Compound & Symmetry & Method & Spectral position of the reflectivity minimum [nm] & R_min at the reflectivity dip [%] \\
\hline
tetragonal intermetallic MgZr4Ru5 & P4/mmm, tetragonal & r2SCAN meta-GGA & 540 & 47 \\
rhombohedral intermetallic SrMg2Zn2In2 & R-3m, rhombohedral & r2SCAN meta-GGA & 710 & 55 \\
hexagonal Sr2ZnGeSi2 & P63/mmc, hexagonal & r2SCAN meta-GGA & 450 & 35 \\
Sc2Ni & P-62m & r2SCAN meta-GGA & 490 & 43 \\
Rh2ZrIn & I4/mmm & r2SCAN meta-GGA & 500 & 45 \\
cubic intermetallic MgAg4Bi & F-43m, cubic & r2SCAN meta-GGA & 460 & 56 \\
Y6Mg23Sb & Fm-3m & r2SCAN meta-GGA & 700 & 62 \\
HfNiPtGa & F-43m & r2SCAN meta-GGA & 670 & 39 \\
cubic YNi7O12 (yttrium nickel oxide) & Im-3, cubic & r2SCAN+U & 560 & 24 \\
monoclinic Y5GaSe5 (yttrium gallium selenide) & C2/m, monoclinic & r2SCAN+rVV10 & 610 & 23 \\
Hf3Cu2Zn4 & C2/m & r2SCAN meta-GGA & 410 & 40 \\
tetragonal intermetallic Er5Tl3 & I4/mcm, tetragonal & r2SCAN meta-GGA & 460 & 30 \\
ZrPd2Al5 & I4/mmm & r2SCAN meta-GGA & 400 & 48 \\
monoclinic Sc2VC2 (scandium vanadium carbide) & C2/c, monoclinic & r2SCAN meta-GGA & 630 & 33 \\
Sr2P3 & Pnna & r2SCAN meta-GGA & 480 & 26 \\
orthorhombic intermetallic LaMg7Cu5 & Imm2, orthorhombic & r2SCAN meta-GGA & 410 & 52 \\